| Compound | Symmetry | System | Theory | Result | lab value |
|---|---|---|---|---|---|
| silver indium telluride (AgInTe2) | R3m, #160 | - | r2SCAN | min. optical phonon freq. at Γ (imag. as negative) 26.22 cm^-1; directionally averaged linear coefficient of thermal expansion (CTE) at 300 K 8.486 ppm/°C; mean Gruneisen parameter ⟨γ⟩ (300 K) 0.835; heat capacity Cp at 300 K 98.56 J/(mol K); entropy at 298.15 K 194.84 J/(mol K) | AgInTe2 (I-42d): linear thermal expansion coefficient 5.5 10⁻⁶/K |
| magnesium hafnate (MgHfO3) | R3c, #161 | - | PET-OMAD-S (machine-learned potential) | min. optical phonon freq. at Γ (imag. as negative) 154.9 cm^-1; directionally averaged linear coefficient of thermal expansion (CTE) at 300 K 8.330 ppm/°C; mean Gruneisen parameter ⟨γ⟩ (300 K) 1.428; heat capacity Cp at 300 K 97.10 J/(mol K); entropy at 298.15 K 90.30 J/(mol K) | - |
| NbW3 intermetallic | P4/mmm, #123 | - | PBEsol | min. optical phonon freq. at Γ (imag. as negative) 151.1 cm^-1; directionally averaged linear coefficient of thermal expansion (CTE) at 300 K 4.527 ppm/°C; mean Gruneisen parameter ⟨γ⟩ (300 K) 1.601; heat capacity Cp at 300 K 95.64 J/(mol K); entropy at 298.15 K 126.60 J/(mol K) | - |
| TiRuPtAl intermetallic | P4mm, #99 | - | PBEsol | min. optical phonon freq. at Γ (imag. as negative) 127.6 cm^-1; directionally averaged linear coefficient of thermal expansion (CTE) at 300 K 8.647 ppm/°C; α⊥c(300 K) 7.983 ppm/°C; linear expansion coefficient α∥c at 300 K 9.976 ppm/°C; mean Gruneisen parameter ⟨γ⟩ (300 K) 2.080; heat capacity Cp at 300 K 94.40 J/(mol K) | - |
| CaMg2Sb2 | P-3m1 | at 6 GPa | PBEsol | min. optical phonon freq. at Γ (imag. as negative) 89.37 cm^-1; directionally averaged linear coefficient of thermal expansion (CTE) at 300 K 8.903 ppm/°C; α⊥c(300 K) 7.531 ppm/°C; linear expansion coefficient α∥c at 300 K 11.65 ppm/°C; mean Gruneisen parameter ⟨γ⟩ (300 K) 1.131; heat capacity Cp at 300 K 117.15 J/(mol K) | - |
| TaTe4 | P4/mcc | - | PBEsol | min. optical phonon freq. at Γ (imag. as negative) 56.89 cm^-1; heat capacity Cp at 300 K 122.70 J/(mol K); entropy at 298.15 K 218.65 J/(mol K) | - |
| Be4CdS5 | I-4m2 | - | PET-OMAD-S (machine-learned potential) | min. optical phonon freq. at Γ (imag. as negative) 66.05 cm^-1; directionally averaged linear coefficient of thermal expansion (CTE) at 300 K 5.133 ppm/°C; mean Gruneisen parameter ⟨γ⟩ (300 K) 0.647; heat capacity Cp at 300 K 194.3 J/(mol K); entropy at 298.15 K 202.8 J/(mol K) | - |
| BAl4As4Sb | Imm2, #44 | - | r2SCAN | min. optical phonon freq. at Γ (imag. as negative) 59.41 cm^-1; directionally averaged linear coefficient of thermal expansion (CTE) at 300 K 4.452 ppm/°C; mean Gruneisen parameter ⟨γ⟩ (300 K) 0.630; heat capacity Cp at 300 K 217.4 J/(mol K); entropy at 298.15 K 272.1 J/(mol K) | - |
| A15 molybdenum (Mo) | - | - | r2SCAN | min. optical phonon freq. at Γ (imag. as negative) 121.5 cm^-1; directionally averaged linear coefficient of thermal expansion (CTE) at 300 K 4.828 ppm/°C; mean Gruneisen parameter ⟨γ⟩ (300 K) 1.571; heat capacity Cp at 300 K 23.87 J/(mol K); entropy at 298.15 K 30.00 J/(mol K) | Mo (Im-3m): Grüneisen parameter 1.57 (293 K, from expansion), heat capacity 24 J/(mol K), standard entropy 28.67 J/(mol K) (298 K); Mo (bcc, Im-3m): linear thermal expansion coefficient 5.2 10⁻⁶/K (295 K) |
| lutetium zirconium nitride LuZr3N4 | Pm-3m, #221 | - | PET-OMAD-S (machine-learned potential) | min. optical phonon freq. at Γ (imag. as negative) 161.5 cm^-1; directionally averaged linear coefficient of thermal expansion (CTE) at 300 K 6.465 ppm/°C; mean Gruneisen parameter ⟨γ⟩ (300 K) 1.572; heat capacity Cp at 300 K 158.96 J/(mol K); entropy at 298.15 K 156.48 J/(mol K) | - |
| silver(I) selenide (Ag2Se) | Pnma, #62 | - | PBEsol | min. optical phonon freq. at Γ (imag. as negative) 30.96 cm^-1; directionally averaged linear coefficient of thermal expansion (CTE) at 300 K 20.04 ppm/°C; mean Gruneisen parameter ⟨γ⟩ (300 K) 2.284; heat capacity Cp at 300 K 76.26 J/(mol K); entropy at 298.15 K 140.43 J/(mol K) | Ag2Se (orthorhombic, P212121): linear thermal expansion coefficient 31.8 10⁻⁶/K (295 to 373 K, average over axes, X-ray diffraction); Ag2Se (α (naumannite), P212121): standard entropy 154.6 J/(mol K) (solid-state EMF cell); Ag2Se (α): heat capacity 20.2 cal/(mol K) (273 to 406 K) |
| ordered Ge0.25Si0.75 | Fmm2, #42 | - | PET-OMAD-S (machine-learned potential) | min. optical phonon freq. at Γ (imag. as negative) 115.4 cm^-1; directionally averaged linear coefficient of thermal expansion (CTE) at 300 K 3.722 ppm/°C; mean Gruneisen parameter ⟨γ⟩ (300 K) 0.528; heat capacity Cp at 300 K 21.01 J/(mol K); entropy at 298.15 K 24.02 J/(mol K) | - |
| MgSrCu2 | P63/mmc | - | PET-OMAD-S (machine-learned potential) | min. optical phonon freq. at Γ (imag. as negative) 46.11 cm^-1; directionally averaged linear coefficient of thermal expansion (CTE) at 300 K 21.23 ppm/°C; mean Gruneisen parameter ⟨γ⟩ (300 K) 1.292; heat capacity Cp at 300 K 97.68 J/(mol K); entropy at 298.15 K 160.64 J/(mol K) | - |
| ordered BaS0.5Te0.5 | R-3m, #166 | - | PBEsol | min. optical phonon freq. at Γ (imag. as negative) 72.24 cm^-1; directionally averaged linear coefficient of thermal expansion (CTE) at 300 K 14.05 ppm/°C; mean Gruneisen parameter ⟨γ⟩ (300 K) 1.449; heat capacity Cp at 300 K 49.64 J/(mol K); entropy at 298.15 K 89.88 J/(mol K) | - |
| NbW intermetallic | Fd-3m, #227 | - | PET-OMAD-S (machine-learned potential) | min. optical phonon freq. at Γ (imag. as negative) 157.1 cm^-1; directionally averaged linear coefficient of thermal expansion (CTE) at 300 K 5.664 ppm/°C; mean Gruneisen parameter ⟨γ⟩ (300 K) 1.553; heat capacity Cp at 300 K 47.68 J/(mol K); entropy at 298.15 K 66.54 J/(mol K) | - |
| NiNbAl2 | P4/mmm | - | r2SCAN | min. optical phonon freq. at Γ (imag. as negative) 142.2 cm^-1; directionally averaged linear coefficient of thermal expansion (CTE) at 300 K 9.890 ppm/°C; mean Gruneisen parameter ⟨γ⟩ (300 K) 1.812; heat capacity Cp at 300 K 92.08 J/(mol K); entropy at 298.15 K 106.52 J/(mol K) | - |
| ordered Ga0.4Al0.6As | C2, #5 | - | PET-OMAD-S (machine-learned potential) | min. optical phonon freq. at Γ (imag. as negative) 85.72 cm^-1; directionally averaged linear coefficient of thermal expansion (CTE) at 300 K 4.454 ppm/°C; mean Gruneisen parameter ⟨γ⟩ (300 K) 0.533; heat capacity Cp at 300 K 45.36 J/(mol K); entropy at 298.15 K 60.84 J/(mol K) | - |
| Mg2LuAs2 | P-3m1 | - | r2SCAN | min. optical phonon freq. at Γ (imag. as negative) 132.9 cm^-1; directionally averaged linear coefficient of thermal expansion (CTE) at 300 K 13.04 ppm/°C; mean Gruneisen parameter ⟨γ⟩ (300 K) 1.569; heat capacity Cp at 300 K 119.40 J/(mol K); entropy at 298.15 K 169.15 J/(mol K) | - |
| silver aluminum oxide (AgAlO2) | P63/mmc, #194 | - | r2SCAN | min. optical phonon freq. at Γ (imag. as negative) 47.49 cm^-1; directionally averaged linear coefficient of thermal expansion (CTE) at 300 K 6.809 ppm/°C; α⊥c(300 K) 8.369 ppm/°C; linear expansion coefficient α∥c at 300 K 3.689 ppm/°C; mean Gruneisen parameter ⟨γ⟩ (300 K) 1.294; heat capacity Cp at 300 K 73.28 J/(mol K) | - |
| lanthanum aluminum germanide (LaAlGe) | I41md, #109 | - | PBEsol | min. optical phonon freq. at Γ (imag. as negative) 72.51 cm^-1; directionally averaged linear coefficient of thermal expansion (CTE) at 300 K 11.73 ppm/°C; mean Gruneisen parameter ⟨γ⟩ (300 K) 1.609; heat capacity Cp at 300 K 71.37 J/(mol K); entropy at 298.15 K 101.52 J/(mol K) | - |
| ordered W0.375Mo0.625 | Im-3m, #229 | - | r2SCAN | min. optical phonon freq. at Γ (imag. as negative) 125.8 cm^-1; directionally averaged linear coefficient of thermal expansion (CTE) at 300 K 4.696 ppm/°C; mean Gruneisen parameter ⟨γ⟩ (300 K) 1.662; heat capacity Cp at 300 K 23.74 J/(mol K); entropy at 298.15 K 29.68 J/(mol K) | - |
| CrAl5 intermetallic | P6322, #182 | - | PET-OMAD-S (machine-learned potential) | min. optical phonon freq. at Γ (imag. as negative) 146.0 cm^-1; directionally averaged linear coefficient of thermal expansion (CTE) at 300 K 12.22 ppm/°C; α⊥c(300 K) 9.664 ppm/°C; linear expansion coefficient α∥c at 300 K 17.32 ppm/°C; mean Gruneisen parameter ⟨γ⟩ (300 K) 1.486; heat capacity Cp at 300 K 133.86 J/(mol K) | - |
| BaAs2Sb | C2/m, #12 | - | PET-OMAD-S (machine-learned potential) | min. optical phonon freq. at Γ (imag. as negative) 20.91 cm^-1; directionally averaged linear coefficient of thermal expansion (CTE) at 300 K 10.92 ppm/°C; mean Gruneisen parameter ⟨γ⟩ (300 K) 0.772; heat capacity Cp at 300 K 97.44 J/(mol K); entropy at 298.15 K 180.16 J/(mol K) | - |
| cubic caesium cadmium chloride (CsCdCl3) | - | - | PET-OMAD-S (machine-learned potential) | min. optical phonon freq. at Γ (imag. as negative) 46.91 cm^-1; directionally averaged linear coefficient of thermal expansion (CTE) at 300 K 27.14 ppm/°C; mean Gruneisen parameter ⟨γ⟩ (300 K) 1.950; heat capacity Cp at 300 K 126.95 J/(mol K); entropy at 298.15 K 236.50 J/(mol K) | - |